{"compound": "Sc2HfZn5", "space_group": "I4/mmm, no. 139", "method": "r2SCAN", "absorption cross section per unit volume of a small sphere in water from 400 to 700 nm [μm²/μm³]": 14, "absorption cross section per unit volume of a small sphere in water from 700 to 1350 nm [μm²/μm³]": 5.4}
{"compound": "Dy/InGaP2(001)", "method": "r²SCAN with HSE06 band edges", "remark": "this method failed a lab check: a barrier's change between two contacts on one III–V crystal; this method failed a lab check: a barrier's change between two nitrides or other such compounds on Si or Ge; 4f levels left out", "n-SBH [eV]": 0.50, "p-SBH [eV]": 1.24}
{"compound": "Sc5Ni4In", "space_group": "P4/mmm, no. 123", "method": "r2SCAN", "EFG tensor eigenvalue Vzz for In [×10²¹ V/m²]": -10.1, "electric field gradient asymmetry η at the indium nucleus": 0.00, "unsigned quadrupole coupling constant (QCC) of In [MHz]": 189, "highest nuclear quadrupole resonance frequency of indium [MHz]": 31.5}
{"compound": "Pd5ZnSe", "space_group": "P4/mmm", "system": "Ag substituting for Pd (12-fold site), 1 in 20", "method": "rev-vdW-DF2", "D(E) averaged from about 0.4 eV below to about 0.4 eV above EF [states/eV per atom]": 0.320}
{"compound": "Ga5Al2As4Sb3", "space_group": "R3m, no. 160", "system": "-1.5% biaxial strain in the (10-10) plane, other dimensions held", "method": "SevenNet-0 (machine-learned potential)", "lowest zone-center optical phonon frequency (negative if imaginary) [cm-1]": 21.22}
{"compound": "Sc4N", "space_group": "C2/c, no. 15", "method": "r2SCAN", "remark": "metallic, and in good metals electrons carry most of the heat", "Pugh's ductility index (B/G)": 2.01, "longitudinal sound velocity [km s⁻¹]": 6.27, "transverse acoustic velocity [km s⁻¹]": 3.43, "mean acoustic wave velocity [km s⁻¹]": 3.83, "ΘD [K]": 421, "glass limit of κ_lat [W/m-K]": 1.0}
{"compound": "YbPdTl", "space_group": "P31m", "system": "Ga substituting for Tl, 1 in 9", "method": "r2SCAN", "remark": "doubtful", "D(E) averaged from about 0.4 eV below to about 0.4 eV above EF [states/eV per atom]": 3.769}
{"compound": "NbNiTe5", "space_group": "Cmcm", "system": "electrons", "method": "r²SCAN + SOC", "remark": "The undoped crystal's own electrons and holes change the coefficient by 10 μV/K or more up to 10²⁰ per cm³ at 300 K, up to 10²¹ at 600 K and up to 10²¹ at 900 K, and the second set's often at heavier doping and lower temperature too. Those values hang on the overlap, and on giving electrons and holes the same relaxation time. r2SCAN can close a real gap. HSE06 gives these bands no gap", "Seebeck coefficient at 300 K and a carrier concentration of 1e+18 cm⁻³ [μV/K]": 0, "Seebeck coefficient at 300 K and a carrier concentration of 1e+19 cm⁻³ [μV/K]": 0, "Seebeck coefficient at 300 K and a carrier concentration of 1e+20 cm⁻³ [μV/K]": 0, "Seebeck coefficient at 300 K and a carrier concentration of 1e+21 cm⁻³ [μV/K]": 2}
{"compound": "C13H16N2O2S", "space_group": "P-1, no. 2", "method": "r²SCAN+rVV10 shifted to the HSE06 gap", "refractive index n at 29° from [100] (λ = 589 nm)": 1.57, "refractive index n at 25° from [010] (λ = 589 nm)": 1.93, "refractive index at 39° from [001] at a wavelength of 589 nm": 2.15}
{"compound": "Ba2SrCaTe4", "space_group": "P2/m", "system": "at 600 K", "method": "r²SCAN+rVV10", "grain-interior phonon thermal conductivity parallel to a at 100 nm grain size [W/m-K]": 1.6, "lattice thermal conductivity along the b axis within a single 100 nm grain [W/m-K]": 1.7, "c-axis lattice thermal conductivity of a single 100 nm grain [W/m-K]": 1.7}
{"compound": "La5Al", "space_group": "Cmmm, no. 65", "method": "r2SCAN", "DOS at the Fermi level [per eV per atom]": 1.17}
{"compound": "I4/mmm Ba2ZrO4(001) covered by Ccce AuSn4(010)", "method": "r²SCAN+rVV10", "remark": "this method failed a lab check: work of separation", "ideal work of separation [J m-2]": 0.70}
{"compound": "ThZn4Ga3", "space_group": "P4/mmm, no. 123", "method": "r2SCAN", "total DOS at the Fermi energy calculated with SOC [per eV per atom]": 0.19}
{"compound": "Mg5Ag2In", "space_group": "I4/mcm, no. 140", "method": "r2SCAN", "per-atom electron population of the occupied Ag(4d) states": 9.9, "occupied Ag 4d band centre relative to EF [eV]": -5.58, "per-atom electron population of the occupied In(5s) states": 1.7, "occupied In 5s band centre relative to EF [eV]": -5.83, "per-atom electron population of the occupied In(5p) states": 3.7, "occupied In 5p band centre relative to EF [eV]": -2.49}
{"compound": "Sr3Zn2In", "space_group": "P4/mmm, no. 123", "method": "r2SCAN", "EFG tensor eigenvalue Vzz for Zn [×10²¹ V/m²]": 1.29, "electric field gradient asymmetry η at the zinc nucleus": 0.00, "unsigned quadrupole coupling constant (QCC) of Zn [MHz]": 3.82, "highest nuclear quadrupole resonance frequency of zinc [MHz]": 1.15, "EFG tensor eigenvalue Vzz for In [×10²¹ V/m²]": -7.10, "electric field gradient asymmetry η at the indium nucleus": 0.00}
{"compound": "CaAl2SiO4(OH)4", "space_group": "I41/a", "method": "r2SCAN", "r.m.s. amplitude of thermal vibration of Si along the c-axis at T = 298 K [Å]": 0.061, "rms displacement of Si perpendicular to c at 298 K [Å]": 0.061, "r.m.s. amplitude of thermal vibration of O along the c-axis at T = 298 K [Å]": 0.081, "rms displacement of O perpendicular to c at 298 K [Å]": 0.079}
{"compound": "Ni2CoO2(BO3) ludwigite", "method": "r²SCAN+U and HSE06", "wavenumber of the highest-lying longitudinal polar phonon [cm-1]": 1364}
{"compound": "Cd3ZnSe4", "space_group": "Cm, no. 8", "method": "r²SCAN+D3(BJ)", "atomic volume [Å³ per atom]": 26.8}
{"compound": "BaSrLaBiO6", "space_group": "P-1, no. 2", "method": "r²SCAN shifted to the HSE06 gap", "lowest photon energy with direct absorption coefficient α_dir ≥ 1 μm⁻¹ [eV]": 4.00, "computed absorption onset energy minus bandgap [eV]": 0.49, "lowest photon energy with direct absorption coefficient α_dir ≥ 10 μm⁻¹ [eV]": 4.25, "direct optical absorption coefficient α at λ = 589 nm [per μm]": 0.00, "ideal solar conversion efficiency of a 0.5 micron thick PV cell without phonon-assisted absorption [%]": 0.0}
{"compound": "gadolinium vanadate (GdVO4)", "space_group": "P2/c, no. 13", "system": "on the lattice of GdTaO4", "method": "r2SCAN", "maximum spin magnetic moment on a single atom [Bohr magnetons]": 6.940}
{"compound": "In7GaO12", "space_group": "C2/c, no. 15", "system": "Mg replacing In, site 4a at 0 0 0", "method": "r²SCAN with HSE06 band edges", "remark": "further charges may be stable", "number of unpaired electrons in the 0 charge state": 1, "number of unpaired electrons in the -1 charge state": 0.00}
{"compound": "Ag2TeSe", "space_group": "Cm", "method": "r²SCAN+rVV10", "bare intraband plasma frequency ħω_p [eV]": 2.12, "minimum principal-axis bare plasma energy ħω_p,min [eV]": 1.54, "lowest plasmon energy [eV]": 11.57, "αs (opaque sample) [%]": 68, "luminous transmittance of a 10 nm thick film [%]": 43, "width of the hyperbolic region [eV]": 0.00}
{"compound": "Mn2CoInN", "space_group": "P4/mmm", "method": "r2SCAN", "logarithmic volume derivative of the magnetic moment": 0.92, "bulk modulus (K) [GPa]": 124}
{"compound": "Hf2CSb", "space_group": "P63/mmc", "method": "SevenNet-l3i5 (machine-learned potential)", "remark": "doubtful: it relaxed to a cell whose proportions differ from the given one's by over 8%", "formation enthalpy [eV/atom]": -0.83}